First-principles data

When FeOTe (Pmma) is calculated with r2SCAN+rVV10, the field gradient Vzz (Fe) is 1.56 ×10²¹ V/m², the field gradient's asymmetry (Fe) is 0.57, the field gradient Vzz (O) is -4.79 ×10²¹ V/m², the field gradient's asymmetry (O) is 0.02, the quadrupole coupling size (O) is 2.97 MHz and the highest NQR line (O) is 0.889 MHz.
When Ba2NiS5Zr (No. 36) is calculated with r2SCAN+rVV10, the field gradient Vzz (Ni) is 6.85 ×10²¹ V/m², the field gradient's asymmetry (Ni) is 0.30, the quadrupole coupling size (Ni) is 26.8 MHz, the highest NQR line (Ni) is 13.6 MHz, the field gradient Vzz (Zr) is -9.31 ×10²¹ V/m² and the field gradient's asymmetry (Zr) is 0.53.